## tetragonal TaV5Mo2 (I4/mmm)
r²SCAN results
D(E_F) with spin-orbit interaction: 1.05 per eV per atom